1. chalcopyrite ZnSiAs2 (I-42d): G₀W₀@r2SCAN (with r2SCAN's spin-orbit coupling added) calculated minimum direct band gap (G0W0+SOC) 1.85 eV, calculated Eg,dir − Eg (G0W0+SOC) 0.00 eV
2. BaZrSe₃ (No. 62): G₀W₀@r2SCAN (with r2SCAN's spin-orbit coupling added) calculated minimum direct band gap (G0W0+SOC) 1.47 eV, calculated Eg,dir − Eg (G0W0+SOC) 0.00 eV